Computed values

According to DFT (r2SCAN), monoclinic La₃C₁₄ (C2/m) has a unit cell volume of 412.8 Å³ and a number of formula units Z of 2.
At the HSE06+D3 level, tetragonal SiBr₄ (I4̄2m) shows a unit cell volume of 379.8 Å³, a number of atoms in the cell of 10 and a volume per atom of 37.98 Å³.
At the GFN1-xTB (tight binding) level, Ru (Im-3m) shows a unit cell volume (2 atoms) of 30.44 Å³ and a volume per atom of 15.22 Å³.
At the SG4 level, tetragonal Zr₅TiSi₄ (P4/m) shows a unit cell volume (10 atoms) of 177.5 Å³ and a volume per atom of 17.75 Å³.
According to Stillinger-Weber (force field), monoclinic Cd₆TeS₄Se (Cm) has a unit cell volume (Z = 2) of 640.6 Å³.
At the DFT (r2SCAN) level, hexagonal Ir₃AlBi₂ (P6̄2m) shows a unit cell volume of 123.2 Å³, a number of formula units Z of 1 and a volume per atom of 20.54 Å³.
At the PET-OMAD-S (machine-learned potential) level, AlIn (Amm2) shows a unit cell volume of 85.58 Å³ and a number of atoms in the cell of 4.
At the DFT (PBEsol) level, Zr8C3N2 (C2/m) shows a unit cell volume (26 atoms) of 396.3 Å³ and a volume per atom of 15.24 Å³.
At the DFT (r2SCAN) level, orthorhombic GdFe₃O₆ (Pnma) shows a unit cell volume (Z = 8) of 881.6 Å³ and a volume per atom of 11.02 Å³.
According to DFT (PBE), orthorhombic Co₂MoGe₃ (Pmc2₁) has a unit cell volume (12 atoms) of 171.0 Å³ and a volume per atom of 14.25 Å³.
At the PET-OMAD-S (machine-learned potential) level, tetragonal Al₂Sn (I4/mmm) (remark: doubtful: it relaxed to a cell whose proportions differ from the given one's by over 8%) shows a unit cell volume of 119.2 Å³ and a number of formula units Z of 2.
According to DFT (r2SCAN), triclinic Ga₂SiO₃ (P1̄) has a unit cell volume (Z = 10) of 877.2 Å³ and a volume per atom of 14.62 Å³.
According to MACE-MPA-0 (machine-learned potential), tetragonal CaRuPtSi₂ (I4̄m2) has a unit cell volume of 171.1 Å³, a number of formula units Z of 2 and a volume per atom of 17.11 Å³.
At the DFT (PBEsol) level, tetragonal Ca₃Ru₂Au (P4/mmm) shows a unit cell volume of 125.5 Å³ and a number of atoms in the cell of 6.
At the DFT (PBEsol) level, BAlAs2 (P3m1) shows a unit cell volume (4 atoms) of 72.45 Å³.
At the DFT (r2SCAN) level, monoclinic Zr₂S₃ (C2/m) shows a unit cell volume of 410.2 Å³ and a number of atoms in the cell of 20.